DFT results

| Compound | Space group | Method | Result |
|---|---|---|---|
| Pd3Te4 | R-3m | r2SCAN+rVV10 | unit cell volume (hexagonal axes) 488.5 Å³; number of formula units Z 3 |
| Rh4Fe | R-3m | PET-OMat-S (machine-learned potential) | cell volume (hexagonal axes, 15 atoms) 205.4 Å³ |